DFT results

LuCo2Ga2 in I4/mmm; PBEsol+DMFT; calculated VBM–CBM gap 0.00 eV
tetragonal lithium manganese(III) oxide in I4_1/amd; r2SCAN+U; calculated VBM–CBM gap 1.91 eV
Mo-Ru compound MoRu7 in P-6m2, (11-20) face, d_slab = 6.8 Å; HSE06; calculated VBM–CBM gap 0.00 eV
Mg2Nb2O7 in P21/c; HSE06; calculated VBM–CBM gap 4.56 eV
Zr2Si2TeSe in P4mm; mBEEF (remark: doubtful: it relaxed to a cell whose proportions differ from the given one's by over 8%); calculated VBM–CBM gap 0.00 eV
barium indium gallium sulfide Ba2InGaS5 in Cmc2_1; HSE06; calculated VBM–CBM gap 2.68 eV
MgZr(BO3)2 in R-3; HSE06; calculated VBM–CBM gap 6.07 eV
RbNaS in P4/nmm; HSE06; calculated VBM–CBM gap 3.38 eV
strontium zinc sulfide SrZnS2 in Pnma; HSE06; calculated VBM–CBM gap 3.73 eV
Mg3BiN in P63/mmc; r2SCAN+rVV10; calculated VBM–CBM gap 0.00 eV
Cd4OS3 in Pmn2_1; QSGW; calculated VBM–CBM gap 2.64 eV
potassium strontium chromium oxide KSrCrO4 in Pnma; r2SCAN+U; calculated VBM–CBM gap 0.34 eV
Be2(AsO4)(OH)·2H2O in P2_1/c; HSE06; calculated VBM–CBM gap 6.75 eV
cesium potassium fluoride Cs2KF4 in I4/mmm; HSE06; calculated VBM–CBM gap 0.00 eV
Pd-Co-Pt-Ni compound PdCo2Pt5Ni2 in P2/m, +1% uniaxial strain parallel to [100]; HSE06; calculated VBM–CBM gap 0.00 eV
strontium iridium cobalt boride SrIrCoB2 in I-4m2, (100) face, d_slab = 5.6 Å; r2SCAN+rVV10; calculated VBM–CBM gap 0.00 eV
CdSn in Pm-3m; HSE03; calculated VBM–CBM gap 0.00 eV
La2(SeO4)3 in C2/c; HSE06; calculated VBM–CBM gap 6.18 eV
Ag2BeSiTe4 in I-4; GW (G0W0@r2SCAN); calculated VBM–CBM gap 1.90 eV
neodymium iridium arsenide NdIrAs in I4_1md, lattice fixed to that of NdIrP; HSE06; calculated VBM–CBM gap 0.00 eV
rock-salt MgSe in Fm-3m, -1.5% uniaxial strain along [111]; HSE06; calculated VBM–CBM gap 2.55 eV; vs measured: unstrained MgSe (zinc blende, F-43m): band gap = 4.05 eV (300 K)
C10H16N2O8Pd in P1, external pressure of 0.5 GPa; evGW0@PBEsol; calculated VBM–CBM gap 5.66 eV
Zr2Si in I4/mcm, on the lattice of Zr2Ge; HSE06; calculated VBM–CBM gap 0.00 eV; vs measured: unstrained Zr2Si (tetragonal, I4/mcm): band gap = 0 eV (metallic, no gap)
C18H14FNO4 in P2_1; HSE06; calculated VBM–CBM gap 4.06 eV